Calculated properties

Q: What does r²SCAN give for monoclinic Ag2PbS3 (Cc)?
A: The mean distance from the Pb site to its 4 nearest neighbours is 2.572 Å.